HfGeO4 in I41/a by G0W0@r2SCAN => Nv*K* (holes, G_0W_0) 2.8, G0W0 hole effective mass along the lightest direction 2.39 mₑ, hole mass mh at the G_0W_0 level (max. over directions) 25.33 mₑ, assured G₀W₀ valence-band complexity factor 2.4, assured hole density-of-states effective mass (G0W0) 4.48 mₑ
ordered InAs0.875P0.125 in F-43m, cubic by G0W0@r2SCAN => Nv*K* (holes, G_0W_0) 1.7, G0W0 hole effective mass along the lightest direction 0.44 mₑ, hole mass mh at the G_0W_0 level (max. over directions) 0.44 mₑ, assured G₀W₀ valence-band complexity factor 1.7, assured hole density-of-states effective mass (G0W0) 0.62 mₑ